Simulation summary

| compound | space group | theory | remark | result |
|---|---|---|---|---|
| tetragonal La7Sn2Sb5 | I4/mmm | r2SCAN+rVV10 | - | unit cell volume 977.2 Å³; number of atoms in the cell 28; volume per atom 34.90 Å³ |
| cubic IrRhCdGa | F-43m | optB86b-vdW | - | unit cell volume 242.9 Å³; number of atoms in the cell 16; volume per atom 15.18 Å³ |
| RuV3O8 | Cmmm | CHGNet 0.3.0 (machine-learned potential) | doubtful: it relaxed to a cell whose proportions differ from the given one's by over 8% | unit cell volume (Z = 2) 251.8 Å³ |
| Cu2GaBS4 | I-42m | r2SCAN meta-GGA | - | unit cell volume 259.4 Å³; number of formula units Z 2; volume per atom 16.21 Å³ |
| orthorhombic ThAl | Cmcm | DFT (PBE) | - | unit cell volume (8 atoms) 213.7 Å³ |
| trigonal Cr2WO6 | P-31c | DFT (PBE) | - | unit cell volume (Z = 2) 186.1 Å³ |
| triclinic Pd6CuAg2Zn3 | P-1 | PET-MAD-S 1.6 (machine-learned potential) | - | unit cell volume (12 atoms) 176.0 Å³ |
| tetragonal ZnBr2 | I41/acd | vdW-DF-cx | - | unit cell volume (96 atoms) 2780 Å³ |
| tetragonal HfTiAg | P4/nmm | r2SCAN meta-GGA | - | unit cell volume (Z = 2) 112.0 Å³ |
| orthorhombic Hf6Ga3Ge6SiTe2 | Imm2 | r2SCAN+rVV10 | - | unit cell volume 668.2 Å³; number of formula units Z 2 |
| NaAgCdSiTe4 | I-4 | DFT (PBEsol) | - | unit cell volume 516.6 Å³; number of formula units Z 2; volume per atom 32.29 Å³ |
| URuB4 | Cmmm | MACE-MPA-0 (machine-learned potential) | - | unit cell volume (Z = 4) 241.5 Å³ |
| trigonal Ta4Ti2C3 | P3m1 | DFT-LDA | - | unit cell volume (Z = 1) 117.2 Å³ |
| monoclinic FeAsS | P21/c | r2SCAN+rVV10 | - | unit cell volume 169.1 Å³; number of formula units Z 4; volume per atom 14.09 Å³ |
| antifluorite Li2Se | Fm-3m | r2SCAN meta-GGA | - | unit cell volume (Z = 4) 214.3 Å³ |
| orthorhombic LaAlS2 | Pmn21 | HSE06 hybrid DFT | - | unit cell volume 172.6 Å³; number of atoms in the cell 8 |
| tetragonal Zr5TiSn2 | I4/mmm | OFR2 | - | unit cell volume 338.1 Å³; number of formula units Z 2 |
| orthorhombic K2ZnSn | Cmcm | r2SCAN+rVV10 | - | unit cell volume (Z = 4) 553.3 Å³; volume per atom 34.58 Å³ |
| cubic MgTaRuIr | F-43m | DFT (PBEsol) | - | unit cell volume (Z = 4) 239.4 Å³ |
| monoclinic AuPS2 | Cm | DFT-LDA | - | unit cell volume (8 atoms) 161.9 Å³ |
| monoclinic Ga2S2Se | Cc | DFT (PBEsol) | - | unit cell volume 451.9 Å³; number of formula units Z 4 |
| tetragonal Li2Mg2Rh2B | I4/mmm | r2SCAN meta-GGA | - | unit cell volume (Z = 2) 226.4 Å³ |
| tetragonal Li2CN2 | I4/mmm | PET-OMAD-S (machine-learned potential) | - | unit cell volume (10 atoms) 116.4 Å³ |
| tetragonal Nb3Pt5 | P4/mmm | HSE06 hybrid DFT | - | unit cell volume 126.1 Å³; number of atoms in the cell 8; volume per atom 15.77 Å³ |
| D022-TiNi3 | - | r2SCAN meta-GGA | - | unit cell volume (8 atoms) 91.81 Å³ |
| triclinic AgInGeTeS3 | P1 | r2SCAN meta-GGA | - | unit cell volume (7 atoms) 190.7 Å³ |
| trigonal CuSn2Sb3 | P3m1 | r2SCAN+rVV10 | - | unit cell volume (Z = 1) 165.1 Å³ |
| cubic TiW | Pm-3m | r2SCAN meta-GGA | - | unit cell volume 31.82 Å³; number of formula units Z 1 |
| chalcopyrite AgGaS2 | - | r2SCAN+rVV10 | - | unit cell volume (Z = 4) 339.4 Å³ |
| orthorhombic TiPt2 | Immm | r2SCAN meta-GGA | - | unit cell volume 91.50 Å³; number of formula units Z 2; volume per atom 15.25 Å³ |
| orthorhombic YLuCo4Ge4 | Cmmm | DFT-LDA | - | unit cell volume (20 atoms) 295.0 Å³; volume per atom 14.75 Å³ |
| monoclinic Ba2SrAl2AsP3 | Cm | HSE06 hybrid DFT | - | unit cell volume (18 atoms) 482.4 Å³ |